Calculated properties

crystal; space group; case; method; remark; result
ScVO4; P21/c; -; r2SCAN + spin-orbit coupling; -; "SOC-induced valence-band spin splitting 0.00 meV; linear-in-k valence-band spin-splitting parameter 0.00 eV Å; spin-splitting energy ΔE (CB) 0.00 meV; k-linear conduction-band spin-splitting coefficient 0.00 eV Å"
SbI3 on phosphorene; -; -; r2SCAN+rVV10 with HSE06 band edges; this method failed a lab check: barrier for holes; VBM of phosphorene relative to SbI3 1.050 eV
ordered Rb0.5Na0.5In2; P6/mmm; -; r²SCAN; -; "optical dielectric constant (real part, 633 nm) 6.9; imaginary dielectric function ε2(633 nm) 35"
Li6V2O7; P-1; -; HSE06; -; max. abs. magnetic moment per V atom (within atomic spheres) 0.75 Bohr magnetons
In3RbNa2BiAs; P3m1; -; PBEsol; -; average volume per atom 33.5 Å^3/atom
Na3BiO4; P2/c; -; r²SCAN; -; "conduction-band Fröhlich electron–phonon coupling constant 1.99; polaron binding energy for electrons 103 meV; electron-polaron mass m_pol 0.61 m₀; mean LO phonon frequency ωLO 51 meV"
C18H14O2Se2; P-1; at 1 GPa; r2SCAN+D3(BJ); -; average volume per atom 9.9 Å^3/atom
CeThSn6; P4/mmm; -; r²SCAN; -; N(EF) 0.72 per eV per atom
Ca2BiIrO6; R-3; -; r2SCAN shifted to the HSE06 gap; -; "refractive index for 589 nm light polarised normal to the c axis 2.13; index of refraction along c at a wavelength of 589 nm 2.10"
BaMg11Pd; C2/m; -; r²SCAN; -; "spectral width of the indefinite-permittivity range 0.00 eV; average interband ε₂ between 800 and 2500 nm 52"
AgCu2PSe4; I-42m; interstitial H, in the growth that favours it most; r2SCAN with HSE06 band edges; -; "formation energy at the VBM for charge state +1 1.07 eV; formation energy at the VBM for charge state 0 2.06 eV; formation energy at the VBM for charge state -1 2.34 eV"
CaO; -; (111) in-plane biaxial strain of -1.6%; rigid-ion Morse (force field); -; "energy relative to the unstrained structure 4.093 meV/atom; half-trace of the in-plane stress tensor (compression negative) -3.068 GPa"
LaNiCu2; R3m; -; WC; -; computed electronic band gap 0.00 eV
Sc3HfRh2; Pmc21; -; r²SCAN; -; N(EF) 0.85 per eV per atom
LiTaO3; Pnma; O_i center; r2SCAN with HSE06 band edges; further charges may be stable; "zero-phonon line for electron capture in charge state -1 2.15 eV; relaxation energy for electron capture in charge state -1 1.54 eV; average phonon energy for electron capture in charge state -1 69 meV; Huang–Rhys factor S (lower bound, electron capture, q = -1) 22.1; classical energy barrier to non-radiative electron capture by the defect in charge state -1 0.06 eV"
GaAlSb2; I-42d; -; r2SCAN+rVV10; -; "rms vibrational amplitude of gallium along a single axis at T = 0 K 0.045 Å; rms vibrational amplitude of aluminum along a single axis at T = 0 K 0.054 Å; rms vibrational amplitude of antimony along a single axis at T = 0 K 0.039 Å"
Sr2In2Bi2P; C2/m; -; r2SCAN+rVV10; -; "P-site Vzz 8.32 ×10²¹ V/m²; EFG asymmetry parameter η at the P site 0.09"
SiSeS; P-4m2; -; HSE06+D3(BJ); -; computed electronic band gap 1.33 eV
RuLiO3; Pmmm; -; MACE-MPA-0 (machine-learned potential); without LO-TO splitting; ω_max(Γ) 780 cm-1
C13H9ClO2; P-1; -; HSE06; -; "computed minimum direct band gap 4.44 eV; computed fundamental gap including spin–orbit effects 4.40 eV"
Co3Sn7; Im-3m; -; r²SCAN; -; computed electronic band gap 0.00 eV
chalcopyrite ZnSnP2; I-42d; Mn on Sn's site, in the growth that favours it most; r2SCAN with HSE06 band edges; -; "formation energy at the VBM for charge state -1 1.79 eV; formation energy at the VBM for charge state -2 2.70 eV"
Ba6Au5As; Immm; -; r²SCAN; -; "Ba 5d partial density of states at the Fermi level per eV per Ba atom 0.90; Au 5d partial density of states at the Fermi level per eV per Au atom 0.041; As 4s partial density of states at the Fermi level per eV per As atom 0.021; As 4p partial density of states at the Fermi level per eV per As atom 0.25"
ZrCu12; I4/mmm; Cu and Zr on each other's sites, charge: 0; r²SCAN; -; site-exchange energy for two neighboring atoms 1.98 eV
BiIn2SbTe4; P2/m; -; r2SCAN+rVV10; -; "Bi 6s partial density of states at the Fermi level per eV per Bi atom 0.00; Bi 6p partial density of states at the Fermi level per eV per Bi atom 0.043; In 5s partial density of states at the Fermi level per eV per In atom 0.007; In 5p partial density of states at the Fermi level per eV per In atom 0.024; Sb 5s partial density of states at the Fermi level per eV per Sb atom 0.001; Sb 5p partial density of states at the Fermi level per eV per Sb atom 0.077"
Cu5Be5Zn2; P4mm; -; r²SCAN; -; magnetization M 0.00 Bohr magnetons per atom
ThNBr; P4/nmm; V_N center; r2SCAN+rVV10 with HSE06 band edges; further charges may be stable; "(3+/2+) triple donor level above the valence band 1.26 eV; (3+/2+) triple donor level below the conduction band 2.36 eV; (2+/+) double donor level above the valence band 2.18 eV; (2+/+) double donor level below the conduction band 1.45 eV"
Ag3IrI2Cl6; C2/m; -; r2SCAN+rVV10; -; "number of 4d electrons per silver atom in filled states 9.8; normalized first moment of the occupied Ag 4d projected density of states about EF -3.09 eV; number of 5d electrons per iridium atom in filled states 7.2; normalized first moment of the occupied Ir 5d projected density of states about EF -3.01 eV; number of 5p electrons per iodine atom in filled states 5.2; normalized first moment of the occupied I 5p projected density of states about EF -2.19 eV"
Al16SbAs15S48; Cm; -; optB86b-vdW; -; "density ρ 3.10 g/cm³; decomposition energy (negative if stable) 45 meV/atom"
CsI7 (201) surface; Cmcm; -; r2SCAN+rVV10; perhaps lowered by a distortion; surface energy σ 0.12 J/m²
Mn2FePb; P4/mmm; -; PBEsol+DMFT; -; "maximum PM-phase persistent d-shell moment 3.039 Bohr magnetons; max. instantaneous d moment 3.316 Bohr magnetons"
Ag3Cu3P2S8; P1; Mg_Cu center, 1a site (0.49, 0.84, 0.25), most favorable growth conditions for the defect; r2SCAN with HSE06 band edges; further charges may be stable; defect formation enthalpy with the Fermi energy at midgap 1.11 eV